Computed values

Sr₂ZnWO₆ [P2₁/c, no. 14], Fe on the Zn site
functional: r²SCAN with HSE06 band edges
remark: further charges may be stable; The perfect crystal gains by a distortion that a defect or a carrier set off in another calculation, so it is probably unstable at 0 K, and these numbers are for the undistorted form
number of unpaired electrons per defect of charge +3: 3
number of unpaired electrons per defect of charge +2: 4
number of unpaired electrons per defect of charge +1: 5
number of unpaired electrons per defect of charge 0: 4
number of unpaired electrons per defect of charge -1: 3
number of unpaired electrons per defect of charge -2: 2

NASICON-type RbSn₂(PO₄)₃, Rb self-interstitial
functional: r²SCAN with HSE06 band edges
number of unpaired electrons per defect of charge +1: 0.00
number of unpaired electrons per defect of charge 0: 1

Ag₂Zr(SeO₃)₂F₂ [Cmce, no. 64], vanadium on the Zr site
functional: r²SCAN with HSE06 band edges
number of unpaired electrons per defect of charge +1: 0.00
number of unpaired electrons per defect of charge 0: 1
number of unpaired electrons per defect of charge -1: 2

M'-YTaO₄ [P2/c, no. 13], Ti on the Ta site
functional: r²SCAN with HSE06 band edges
remark: further charges may be stable
number of unpaired electrons per defect of charge +1: 0.00
number of unpaired electrons per defect of charge -1: 0.00
number of unpaired electrons per defect of charge -2: 1

BaTa₂V₂O₁₁ [R3̄m, no. 166], Ba vacancy
functional: r²SCAN with HSE06 band edges
remark: By its imaginary polar vibration the perfect crystal would distort at 0 K, and these numbers are for the undistorted form
number of unpaired electrons per defect of charge +1: 1
number of unpaired electrons per defect of charge 0: 0.00
number of unpaired electrons per defect of charge -2: 0.00

Ba4Ta2O9 [P63/m], La on Ba's site, site 2b at 0 0 0
functional: r²SCAN with HSE06 band edges
remark: further charges may be stable
number of unpaired electrons per defect of charge +1: 0.00
number of unpaired electrons per defect of charge 0: 1

YOF [P2₁/c, no. 14], S on the F site
functional: r²SCAN with HSE06 band edges
remark: further charges may be stable
number of unpaired electrons per defect of charge +3: 0.00
number of unpaired electrons per defect of charge +1: 0.00
number of unpaired electrons per defect of charge 0: 1
number of unpaired electrons per defect of charge -1: 0.00

Sr₄Zr₃TiO₁₂ [P1̄, no. 2], N on the O site, site 2i at 0.24 0.73 0.53
functional: r²SCAN with HSE06 band edges
number of unpaired electrons per defect of charge +3: 0.00
number of unpaired electrons per defect of charge +2: 1
number of unpaired electrons per defect of charge +1: 0.00
number of unpaired electrons per defect of charge -1: 0.00

cubic Sc₂O₃, C on the O site
functional: r²SCAN with HSE06 band edges
number of unpaired electrons per defect of charge +4: 0.00
number of unpaired electrons per defect of charge +2: 2
number of unpaired electrons per defect of charge +1: 1
number of unpaired electrons per defect of charge 0: 0.00
number of unpaired electrons per defect of charge -1: 1

Ga₄TiO₈ [C2/m, no. 12], Si on the Ga site, site 4i at 0.46 0 0.29
functional: r²SCAN with HSE06 band edges
remark: further charges may be stable
number of unpaired electrons per defect of charge +1: 0.00
number of unpaired electrons per defect of charge 0: 1

BaLa2ZnS5 [I4/mcm], Ba on La's site
functional: r²SCAN with HSE06 band edges
remark: further charges may be stable
number of unpaired electrons per defect of charge 0: 1
number of unpaired electrons per defect of charge -1: 0.00

C₁₂H₆Li₂O₄ [P2₁/c, no. 14], F on the O site, site 4e at 0.1 0.67 0.57
functional: r²SCAN+rVV10 with HSE06 band edges
remark: further charges may be stable
number of unpaired electrons per defect of charge +1: 0.00
number of unpaired electrons per defect of charge 0: 1

olivine-type Mg₂GeS₄, Sb on the Ge site
functional: r²SCAN with HSE06 band edges
number of unpaired electrons per defect of charge +1: 0.00
number of unpaired electrons per defect of charge 0: 1
number of unpaired electrons per defect of charge -1: 0.00

YWN₃ [P2₁/m, no. 11], Mg on the Y site
functional: r²SCAN with HSE06 band edges
number of unpaired electrons per defect of charge +3: 2
number of unpaired electrons per defect of charge -1: 0.00

Sr₂MgMoO₆ [I4/m, no. 87], Sr antisite on the Mg site
functional: r²SCAN with HSE06 band edges
remark: further charges may be stable
number of unpaired electrons per defect of charge +1: 1
number of unpaired electrons per defect of charge 0: 0.00

Pb2ZrTiO6 [R3m], Nb on Zr's site
functional: r²SCAN with HSE06 band edges
number of unpaired electrons per defect of charge +1: 0.00
number of unpaired electrons per defect of charge 0: 1
number of unpaired electrons per defect of charge -1: 2

SrGa₂Si₂O₈ [P2₁/c, no. 14], Si vacancy, site 4e at 0.45 0.7 0.06
functional: r²SCAN with HSE06 band edges
number of unpaired electrons per defect of charge +2: 0.00
number of unpaired electrons per defect of charge +1: 1
number of unpaired electrons per defect of charge 0: 0.00
number of unpaired electrons per defect of charge -1: 1
number of unpaired electrons per defect of charge -2: 0.00
number of unpaired electrons per defect of charge -3: 1

BaMg2P2 [P-3m1], Ba on Mg's site
functional: r²SCAN+rVV10 with HSE06 band edges
number of unpaired electrons per defect of charge +1: 1
number of unpaired electrons per defect of charge 0: 0.00

double perovskite Ca₃TeO₆, Sb on the Te site
functional: r²SCAN with HSE06 band edges
remark: further charges may be stable
number of unpaired electrons per defect of charge +1: 0.00
number of unpaired electrons per defect of charge 0: 1
number of unpaired electrons per defect of charge -1: 0.00

CaY₂ZrO₆ [R3, no. 146], Y antisite on the Ca site
functional: r²SCAN with HSE06 band edges
number of unpaired electrons per defect of charge +1: 0.00
number of unpaired electrons per defect of charge 0: 1
number of unpaired electrons per defect of charge -2: 1

Ca₆Bi₂AsP [P2₁/c, no. 14], Bi antisite on the As site
functional: r²SCAN+rVV10 with HSE06 band edges
number of unpaired electrons per defect of charge +1: 1
number of unpaired electrons per defect of charge 0: 0.00

Hf₃GeO₈ [P4̄3m, no. 215], Hf vacancy
functional: r²SCAN with HSE06 band edges
number of unpaired electrons per defect of charge +2: 0.00
number of unpaired electrons per defect of charge +1: 1
number of unpaired electrons per defect of charge 0: 0.00
number of unpaired electrons per defect of charge -1: 1
number of unpaired electrons per defect of charge -2: 0.00
number of unpaired electrons per defect of charge -4: 0.00

CuPN2 [I-42d], Ag on Cu's site
functional: r²SCAN with HSE06 band edges
number of unpaired electrons per defect of charge +1: 1
number of unpaired electrons per defect of charge 0: 0.00

BeCdGe2P4 [I-4], Be vacancy
functional: r²SCAN with HSE06 band edges
remark: further charges may be stable
number of unpaired electrons per defect of charge +1: 1
number of unpaired electrons per defect of charge 0: 0.00
number of unpaired electrons per defect of charge -2: 0.00